Simulation summary

formula & symmetry & theory & result \\
\hline
Li2HfN2 & P-3m1 & r²SCAN & ε$_{inf}$ 6.43; wavenumber of the softest optical phonon 192 cm-1; highest optical phonon frequency for q → 0 including the nonanalytic term 701 cm-1; largest principal refractive index 2.69; largest principal Born effective charge of Hf 6.01 e \\
AsSeI & C2, monoclinic & r²SCAN+rVV10 & total magnetic moment per atom 0.00 Bohr magnetons per atom \\